## Cu1 S1 (F-43m)
DFT-PBEsol results
formation energy per atom: -0.23 eV per atom
measured: Cu1 S1 (covellite, P63/mmc): formation enthalpy -50.6 kJ/mol, or -0.262 eV/atom (298 K)

## Co2 Sc1 Ti2 (I4/mmm)
DFT-r2SCAN results
formation energy per atom: -0.17 eV per atom

## Mg3Cr2O7 (Cmc21)
r2SCAN+U results
formation energy per atom: -2.49 eV per atom

## Br6 H2 Re1 (P2_1/c)
r2SCAN+rVV10 results
formation energy per atom: -0.31 eV per atom